r²SCAN, from the elastic constants run on hexagonal La2O2S (P-3m1) finished: polycrystalline P-wave velocity V_P = 5.53 km s⁻¹, v_t (polycrystal) = 3.04 km s⁻¹, θ_D from the elastic constants C_ij = 371 K
r²SCAN+U, from the elastic constants run on MnF4 (I-42d) finished: polycrystalline P-wave velocity V_P = 1.75 km s⁻¹, v_t (polycrystal) = 1.23 km s⁻¹, θ_D from the elastic constants C_ij = 142 K